Calculated properties

With PBEsol+DMFT, we obtain for Nb₃Pt₅ (space group P4/mmm, #123) an electronic heat capacity coefficient of 12.456 mJ/(mol K²). With PBEsol+DMFT, we obtain for Ca₂Ni₆SnC (space group R-3m, #166) (under biaxial strain of -2.4% in the (0001) plane) an electronic heat capacity coefficient of 13.86 mJ/(mol K²).